{"compound": "hcp Al", "space_group": "P63/mmc", "method": "isotropic Eliashberg theory in r²SCAN", "Tc (iso. Eliashberg, r2SCAN, incl. any SOC correction) [K]": 0.8}
{"compound": "LiAl₇", "space_group": "P4/mmm, no. 123", "method": "isotropic Eliashberg theory in r²SCAN", "Tc (iso. Eliashberg, r2SCAN, incl. any SOC correction) [K]": 1.2}
{"compound": "Y₂MgNi₂", "space_group": "P4/mbm, no. 127", "system": "spin-orbit: if heavy", "method": "isotropic Eliashberg theory in r²SCAN", "Tc (iso. Eliashberg, r2SCAN, incl. any SOC correction) [K]": 0.4}
{"compound": "YSc₂Zr₂N₅", "space_group": "C2/m, no. 12", "system": "spin-orbit: if heavy", "method": "isotropic Eliashberg theory in r²SCAN", "Tc (iso. Eliashberg, r2SCAN, incl. any SOC correction) [K]": 0.6}